Calculated properties

* tetragonal V2ReRu (space group P4/mmm, #123): r2SCAN spontaneous magnetization 0.14 T, DOS spin polarization at EF 56 %
* orthorhombic Ni14RhPt (space group Amm2, #38): r2SCAN spontaneous magnetization 0.74 T, DOS spin polarization at EF -69 %
* tetragonal Rb4Np3S10 (space group I4/mmm, #139): r²SCAN+rVV10 spontaneous magnetization 0.12 T, DOS spin polarization at EF 100 %
* monoclinic CsNaNpBr5 (space group C2/c, #15): r²SCAN+U spontaneous magnetization 0.14 T
* monoclinic Sr2MnReO6 (space group P21/c, #14): r2SCAN spontaneous magnetization 0.34 T, DOS spin polarization at EF 6 % [expt.: saturation moment per atom 0.28 μB (double perovskite, 4.2 K, at 5 T)]
* NiPd6Pt (space group P4/mmm): r2SCAN spontaneous magnetization 0.35 T, DOS spin polarization at EF -69 %
* trigonal PuZn2P2 (space group P-3m1, #164): r2SCAN spontaneous magnetization 0.74 T, DOS spin polarization at EF 59 %
* rhombohedral RhPt2Cu (space group R-3m, #166): r2SCAN spontaneous magnetization 0.19 T, DOS spin polarization at EF -8 %
* tetragonal CoRhNbO6 (space group P42nm, #102): r²SCAN+U spontaneous magnetization 0.13 T, DOS spin polarization at EF -100 %
* orthorhombic Mn2PdPt5 (space group Pbam, #55): r2SCAN spontaneous magnetization 0.91 T, DOS spin polarization at EF 12 %
* orthorhombic Fe2Ni3Rh (space group Cmmm, #65): r2SCAN spontaneous magnetization 1.53 T, DOS spin polarization at EF -49 %
* GdCuIn (space group P-62m): r2SCAN spontaneous magnetization 1.40 T, DOS spin polarization at EF -21 %
* hexagonal La6AlSb2 (space group P-62m, #189): r²SCAN+rVV10 spontaneous magnetization 0.25 T, DOS spin polarization at EF -21 %
* WNi8Ir2 (space group P-1): r2SCAN spontaneous magnetization 0.16 T, DOS spin polarization at EF -23 %
* tetragonal Li2PuCl6 (space group P42/mnm, #136): r²SCAN+U spontaneous magnetization 0.21 T
* monoclinic CeMo2SbO9 (space group C2/c, #15): r²SCAN+U spontaneous magnetization 0.053 T
* Mn(CO3)2 (space group R-3): r²SCAN+U+rVV10 spontaneous magnetization 0.39 T
* monoclinic Pt2CrSe6 (space group C2/m, #12): r²SCAN+rVV10 spontaneous magnetization 0.16 T, DOS spin polarization at EF 28 %
* rhombohedral La8As3NS3 (space group R-3m, #166): r²SCAN+rVV10 spontaneous magnetization 0.035 T, DOS spin polarization at EF -14 %
* hexagonal Mn4SbAs3 (space group P-6m2, #187): r2SCAN spontaneous magnetization 1.17 T, DOS spin polarization at EF 7 %
* cubic CoNiIrGa (space group F-43m, #216): r2SCAN spontaneous magnetization 0.63 T, DOS spin polarization at EF -32 %
* hexagonal ZrFe4B (space group P6/mmm, #191): r2SCAN spontaneous magnetization 1.26 T, DOS spin polarization at EF -14 %
* Li5Ti2V5O12 (space group P1): r²SCAN+U spontaneous magnetization 0.11 T
* orthorhombic Sr6MgAu (space group Amm2, #38): r2SCAN spontaneous magnetization 0.015 T